GGA-PBE predicts that CuAl (space group Pm-3m, #221) has a conventional cell volume (2 atoms) of 26.75 Å³ and a volume per atom of 13.37 Å³.

PBE+D3(BJ) gives HfTiI8 (space group C2, #5) a volume of the conventional unit cell of 751.0 Å³ and a number of formula units Z of 2.

r²SCAN+rVV10 gives C11H9BrO4 (space group P21) a cell volume of 492.0 Å³ and a number of formula units Z of 2.

PET-OMAD-S (machine-learned potential) gives W5P4 (space group I4/m, #87) a unit cell volume (Z = 2) of 278.1 Å³.